- Br6 Cr1 In2 Sn1 [P$\bar{1}$]: hybrid DFT (HSE06) calculated bandgap 2.69 eV
- Fe1 Hg1 Pt2 [P4/mmm]: hybrid DFT (HSE06) calculated bandgap 0.00 eV